DFT results

Task: estimate the r2SCAN+rVV10 with HSE06 band edges result for W(110) on top of LaPO4(001).
Answer: electron barrier 2.86 eV

Q: What does r2SCAN with HSE06 band edges give for a TaPd3/diamond(110) stack (remark: this method failed its lab check)?
A: The electron barrier is 4.27 eV and the hole barrier is 1.03 eV.

Q: What does r2SCAN+rVV10 with HSE06 band edges give for ScNi2(111) on a CaMg2Bi2(0001) substrate (remark: this method failed a lab check: a barrier's change between two metals on one substrate)?
A: The electron barrier is 0.52 eV.

Q: What does r2SCAN with HSE06 band edges give for a Lu/Si(111) stack?
A: The electron barrier is 0.307 eV and the hole barrier is 0.812 eV.